compound & space group & method & result \\
\hline
Ba$_{2}$Ca(BO$_{3}$)$_{2}$ & R-3m & r²SCAN & field gradient Vzz (Ba) 18.0 ×10²¹ V/m²; field gradient's asymmetry (Ba) 0.00; quadrupole coupling size (Ba) 103 MHz; highest NQR line (Ba) 51.4 MHz; field gradient Vzz (Ca) -1.26 ×10²¹ V/m²; field gradient's asymmetry (Ca) 0.00 \\
Ca$_{2}$InN$_{2}$ & C2/m & r²SCAN & field gradient Vzz (In) -19.9 ×10²¹ V/m²; field gradient's asymmetry (In) 0.67; quadrupole coupling size (In) 372 MHz; highest NQR line (In) 59.7 MHz \\
La$_{2}$RhZn$_{3}$Ge$_{4}$ & P-4m2 & r²SCAN & field gradient Vzz (La) -2.15 ×10²¹ V/m²; field gradient's asymmetry (La) 0.11; quadrupole coupling size (La) 10.7 MHz; highest NQR line (La) 2.29 MHz \\
K2NaRhCl6 & P-3m1 & r2SCAN+rVV10 & field gradient Vzz (K) 0.61 ×10²¹ V/m²; field gradient's asymmetry (K) 0.00; quadrupole coupling size (K) 0.890 MHz; highest NQR line (K) 0.445 MHz; field gradient Vzz (Na) -0.52 ×10²¹ V/m²; field gradient's asymmetry (Na) 0.00 \\
LiPd$_{6}$Si$_{4}$ & P-6m2 & r²SCAN & field gradient Vzz (Li) -0.03 ×10²¹ V/m² \\
Li$_{3}$CoH$_{6}$ & C2/m & r²SCAN & field gradient Vzz (Co) -0.27 ×10²¹ V/m²; field gradient's asymmetry (Co) 0.97; quadrupole coupling size (Co) 2.73 MHz; highest NQR line (Co) 0.526 MHz \\
SrIn$_{2}$Ga$_{2}$ & I4/mmm & r²SCAN & field gradient Vzz (Sr) 1.30 ×10²¹ V/m²; field gradient's asymmetry (Sr) 0.00; quadrupole coupling size (Sr) 9.62 MHz; highest NQR line (Sr) 1.60 MHz; field gradient Vzz (In) -2.85 ×10²¹ V/m²; field gradient's asymmetry (In) 0.00 \\
BaCeCl$_{6}$ & C2/m & r2SCAN+rVV10 & field gradient Vzz (Ba) 7.78 ×10²¹ V/m²; field gradient's asymmetry (Ba) 0.05; quadrupole coupling size (Ba) 44.4 MHz; highest NQR line (Ba) 22.2 MHz; field gradient Vzz (Ce) -8.88 ×10²¹ V/m²; field gradient's asymmetry (Ce) 0.78 \\
CuInZrSe3 & P21/m & r²SCAN & field gradient Vzz (Cu) 2.14 ×10²¹ V/m²; field gradient's asymmetry (Cu) 0.10; quadrupole coupling size (Cu) 11.4 MHz; highest NQR line (Cu) 5.70 MHz; field gradient Vzz (In) 1.92 ×10²¹ V/m²; field gradient's asymmetry (In) 0.42 \\
Zr2GeAs & R-3m & r²SCAN & field gradient Vzz (Zr) 0.00 ×10²¹ V/m²; field gradient Vzz (Ge) -0.05 ×10²¹ V/m²; field gradient's asymmetry (Ge) 0.00; quadrupole coupling size (Ge) 0.215 MHz; highest NQR line (Ge) 0.036 MHz; field gradient Vzz (As) -0.24 ×10²¹ V/m² \\
Zr$_{3}$Rh$_{2}$AuAl$_{3}$ & P-62m & r²SCAN & field gradient Vzz (Al) 2.04 ×10²¹ V/m²; field gradient's asymmetry (Al) 0.77; quadrupole coupling size (Al) 7.24 MHz; highest NQR line (Al) 1.99 MHz \\
bismuth ruthenate pyrochlore & - & r²SCAN & field gradient Vzz (Bi) -13.2 ×10²¹ V/m²; field gradient's asymmetry (Bi) 0.54; quadrupole coupling size (Bi) 134 MHz; highest NQR line (Bi) 21.9 MHz; field gradient Vzz (Ru) -8.11 ×10²¹ V/m²; field gradient's asymmetry (Ru) 0.15 \\